compound; space group; functional; remark; result
AgCr₂Te₄; Fd3̄m; r2SCAN; -; "unit-cell volume 1517 Å³; number of atoms in the cell 56; volume per atom 27.09 Å³"
Mn₃Ir₈Al₅; Pm3̄m; r2SCAN; -; unit-cell volume (Z = 1) 218.4 Å³
SrCr₂(P₂O₇)₂; P1̄; r2SCAN+U; -; "unit-cell volume 250.5 Å³; number of formula units Z 1"
Na₂AgTl₃S₆; C2/m; HSE06; -; "unit-cell volume 521.1 Å³; number of formula units Z 2; volume per atom 21.71 Å³"
CsB3S5; P1; PET-OMat-S (machine-learned potential); -; unit-cell volume (9 atoms) 222.6 Å³
ScHf2Sn; Cmcm; r2SCAN; -; unit-cell volume (Z = 4) 348.2 Å³
NbSSe; P3m1; LDA; -; "unit-cell volume 234.7 Å³; number of atoms in the cell 12"
Fe₅CoNi; R3m; PET-OMat-S (machine-learned potential); -; "unit-cell volume (hexagonal axes) 223.3 Å³; number of atoms in the cell 21"
Sn; Pm-3m; PET-OMAD-S (machine-learned potential); -; unit-cell volume (1 atom) 27.82 Å³
GeSiO₄; P4̄2₁m; r2SCAN; -; "unit-cell volume 102.6 Å³; number of formula units Z 2"
As₂Te₃; C2/m; CHGNet 0.3.0+D3(BJ) (machine-learned potential); -; unit-cell volume (Z = 4) 533.2 Å³
NaMn₄AsSe₃; P1; r2SCAN+rVV10; -; "unit-cell volume (9 atoms) 221.0 Å³; volume per atom 24.56 Å³"
ScTaO₄; P4̄m2; PBE; -; "unit-cell volume 64.64 Å³; number of atoms in the cell 6"
YTi7Nb8C16; P-1; r2SCAN; -; "unit-cell volume (Z = 1) 353.0 Å³; volume per atom 11.03 Å³"
Ag₇AuAl₆; Amm2; r2SCAN; -; "unit-cell volume 456.9 Å³; number of atoms in the cell 28"
Ba2BO3Br; P321; r2SCAN; -; "unit-cell volume 175.3 Å³; number of formula units Z 1; volume per atom 25.04 Å³"
Sc4Ru3Ge; R-3m; r2SCAN; -; "unit-cell volume (hexagonal axes) 401.8 Å³; number of atoms in the cell 24; volume per atom 16.74 Å³"
PdNiGeSi; Pmn21; r2SCAN; -; unit-cell volume (Z = 2) 112.7 Å³
BeO; P4₂/mnm; Tersoff (force field); -; "unit-cell volume 63.47 Å³; number of atoms in the cell 8"
Al5InP6; Cm; PET-OMAD-S+D3(BJ) (machine-learned potential); -; "unit-cell volume 495.7 Å³; number of formula units Z 2; volume per atom 20.66 Å³"
Mn16SiGe; C2/m; AM05; -; "unit-cell volume 379.0 Å³; number of formula units Z 2; volume per atom 10.53 Å³"
Bi; P4/nmm; r2SCAN+rVV10; doubtful; "unit-cell volume 67.98 Å³; number of atoms in the cell 2; volume per atom 33.99 Å³"
KNaReCl6; P-31c; r2SCAN+rVV10; -; unit-cell volume (18 atoms) 501.7 Å³
Ca₂LaPt₂PdGe₃; Amm2; PET-OMat-S (machine-learned potential); -; unit-cell volume (18 atoms) 372.7 Å³